Simulation summary

With r2SCAN+rVV10 with HSE06 band edges, we obtain for tetragonal ZrO$_{2}$ (001) grown on MnS (100) a valence offset (film less substrate) of -3.07 eV and a conduction offset (film less substrate) of -0.19 eV. With r2SCAN+rVV10, we obtain for RuIrO5 [P42/mnm] a density of 7.99 g/cm³, an energy above competing phases of 64 meV/atom, a cohesive energy of 4.99 eV/atom and a states at Fermi level of 0.45 per eV per atom. With r2SCAN with spin–orbit coupling, we obtain for holes in Co2PdNb4Se12 [C2/m] (remark: The undoped crystal's own electrons and holes change the coefficient by 10 μV/K or more up to 10²⁰ per cm³ at 300 K, up to 10²¹ at 600 K and up to 10²¹ at 900 K, and the second set's often at heavier doping and lower temperature too. Those values, of which some even have their sign reversed, hang on the overlap, and on giving electrons and holes the same relaxation time. r2SCAN can close a real gap) a Seebeck coefficient at 900 K (doping 1e+20 per cm³) of -6 μV/K and a Seebeck coefficient at 900 K (doping 1e+21 per cm³) of 32 μV/K. With r2SCAN with spin–orbit coupling, we obtain for orthorhombic CaMn$_{2}$O$_{4}$ [#57] an orbital moments (spins along b, Mn) of -0.009 μB.